* C₂H₄B₇N₇ (space group Pm): r²SCAN+rVV10 volume of the unit cell 340.4 Å³, number of formula units Z 2
* PdNiAuAg (space group Cm): GGA-PBE volume of the unit cell 124.1 Å³, number of atoms in the cell 8